Simulation summary

Mn₂Ir₂Co₂GaSi in P4̄m2, tetragonal
functional: DFT-PBEsol
total magnetic moment: 9.01 μB/formula unit

FeB in Pnma, orthorhombic
functional: DFT-r2SCAN
total magnetic moment: 1.79 μB/formula unit

ZrGeTe₄ in Cmc2₁, orthorhombic
functional: vdW-DF-cx
total magnetic moment: 0.00 μB/formula unit

Cu₂CrF₆ in Pnnm, orthorhombic
functional: r2SCAN+U
total magnetic moment: 2.00 μB/formula unit

CdNiO₂ in R3̄m, rhombohedral
functional: DFT-PBEsol
total magnetic moment: 0.00 μB/formula unit

Ta₂CrB₂ in P4/mbm, tetragonal
functional: DFT-r2SCAN
total magnetic moment: 0.00 μB/formula unit

MnSbS₂Cl in Pnma, orthorhombic
functional: DFT-HSE06
remark: not the ground state
total magnetic moment: 5.0 μB/formula unit

RbK2CrO4 in I-42m
functional: r2SCAN+U
remark: the magnetic order is undecided
total magnetic moment: 0.00 μB/formula unit

BaPbCl₄ in I4₁/amd, tetragonal
functional: DFT-r2SCAN
total magnetic moment: 0.00 μB/formula unit

K₂SrHgSbAs in Pmc2₁, orthorhombic
functional: DFT-r2SCAN
total magnetic moment: 0.00 μB/formula unit

CuBC₄N₄ in P4̄3m, cubic
functional: optB86b-vdW
total magnetic moment: 0.00 μB/formula unit

C₄H₂B₃N₃ in R3m, rhombohedral
functional: r2SCAN+rVV10
total magnetic moment: 0.00 μB/formula unit

SiAs in R3m
functional: r2SCAN+D4
total magnetic moment: 0.00 μB/formula unit

RhPd₂Pt₉ in P4/mmm, tetragonal
functional: DFT-r2SCAN
total magnetic moment: 0.00 μB/formula unit

Li₂SrSiSe₄ in I4̄2m, tetragonal
functional: DFT-r2SCAN
total magnetic moment: 0.00 μB/formula unit

Mn₂FeRh₄Sb in Pmmn, orthorhombic
functional: DFT-r2SCAN
total magnetic moment: 13.93 μB/formula unit

YMnFeGe₂ in F222, orthorhombic
functional: DFT (LDA)
remark: another spin order may be lower
total magnetic moment: 2.8 μB/formula unit

KSr2RuO5 in Immm
functional: HISS
remark: not the ground state
total magnetic moment: 3.00 μB/formula unit

Hf₃Ti₃CoIn₂ in P6̄2m, hexagonal
functional: DFT-r2SCAN
total magnetic moment: 0.00 μB/formula unit

YPtZn in Pnma
functional: r2SCAN+rVV10
total magnetic moment: 0.00 μB/formula unit

MnCr₂O₆ in P2₁, monoclinic
functional: r2SCAN+U
total magnetic moment: 7.00 μB/formula unit

Am₂(C₂O₄)₃·6H₂O in P1̄, triclinic
functional: r2SCAN+rVV10
total magnetic moment: 6.00 μB/formula unit

Tb₃ScFe₈Si₄C₄ in C2/c, monoclinic
functional: DFT-r2SCAN
remark: 4f moments left out
total magnetic moment: 0.00 μB/formula unit

Bi24PdAs7S48 in P1
functional: r2SCAN+rVV10
remark: the magnetic order is undecided
total magnetic moment: 1.00 μB/formula unit

LaYRu₆Sn₄ in P6/mmm, hexagonal
functional: DFT-PBEsol
remark: another spin order may be lower
total magnetic moment: 1.29 μB/formula unit

ZrVSe₃Te in P3m1, trigonal
functional: AM05+SOC
remark: another spin order may be lower
total magnetic moment: 1.10 μB/formula unit

Cd2MnFeF10 in P21/c
functional: DFT-r2SCAN
total magnetic moment: 0.00 μB/formula unit

RuCo5Cu2 in Immm
functional: DFT-r2SCAN
remark: another spin order may be lower
total magnetic moment: 10.79 μB/formula unit

Ce₂HfSe₅ in Pnma, orthorhombic
functional: DFT-r2SCAN
total magnetic moment: 2.0 μB/formula unit

La₂IrO₆ in P2/c, monoclinic
functional: DFT-r2SCAN
total magnetic moment: 0.00 μB/formula unit

EuIrGe3 in I4mm
functional: BEEF-vdW
remark: in its own antiferromagnetic order
total magnetic moment: 0.00 μB/formula unit

Ba₂ZrTcO₆ in Fm3̄m, cubic
functional: DFT-r2SCAN
total magnetic moment: 0.00 μB/formula unit